Simulation summary

- NbPt6Ga (space group P4/mmm): DFT-r2SCAN energy above the hull (EAH) 4 meV atom⁻¹, cohesive energy 6.03 eV atom⁻¹, DOS at the Fermi level 0.22 per eV per atom, bare Sommerfeld coefficient 4.08 mJ/(mol K²), density ρ 18.04 g/cc, formation energy with SOC -0.581 eV atom⁻¹
- ScIr2Ga4 (space group R-3m): DFT-r2SCAN energy above the hull (EAH) 5 meV atom⁻¹, cohesive energy 4.91 eV atom⁻¹, DOS at the Fermi level 0.42 per eV per atom, bare Sommerfeld coefficient 7.00 mJ/(mol K²), density ρ 10.49 g/cc, formation energy with SOC -0.674 eV atom⁻¹